Computed values

r2SCAN meta-GGA run on Fe5Ir (space group P4/mmm) finished: ε″ (interband, 0.5 eV) = 53, ε″ (interband, 0.75 eV) = 45, ε″ (interband, 1 eV) = 35, ε″ (interband, 1.25 eV) = 24, ε″ (interband, 1.5 eV) = 21, ε″ (interband, 2 eV) = 20
r2SCAN meta-GGA run on CaYPd4Ge2 (space group P-6m2) finished: ε″ (interband, 0.5 eV) = 39, ε″ (interband, 0.75 eV) = 27, ε″ (interband, 1 eV) = 12, ε″ (interband, 1.25 eV) = 8.3, ε″ (interband, 1.5 eV) = 6.4, ε″ (interband, 2 eV) = 6.1
r2SCAN meta-GGA run on MgV4Ru5 (space group P4/mmm) finished: ε″ (interband, 0.5 eV) = 66, ε″ (interband, 0.75 eV) = 50, ε″ (interband, 1 eV) = 34, ε″ (interband, 1.25 eV) = 33, ε″ (interband, 1.5 eV) = 41, ε″ (interband, 2 eV) = 42
r2SCAN meta-GGA run on hexagonal erbium disilicide finished: ε″ (interband, 0.5 eV) = 24, ε″ (interband, 0.75 eV) = 24, ε″ (interband, 1 eV) = 32, ε″ (interband, 1.25 eV) = 37, ε″ (interband, 1.5 eV) = 41, ε″ (interband, 2 eV) = 24